Simulation summary

Q: What does r2SCAN give for Zr4SeS3 (C2)?
A: The volume of the unit cell is 295.3 Å³ and the number of formula units Z is 2.

Task: estimate the r²SCAN+U result for Ni2Rb7F11 (I4/mmm).
Answer: volume of the conventional unit cell (Z = 2) 730.4 Å³

Task: estimate the r²SCAN+D3(BJ) result for ReWS2Se2 (Cm).
Answer: cell volume 230.2 Å³, number of atoms in the cell 12 and volume per atom 19.18 Å³

Q: What does MACE-MPA-0 (machine-learned potential) give for GdScO3 (P-3m1)?
A: The conventional cell volume (Z = 4) is 257.1 Å³.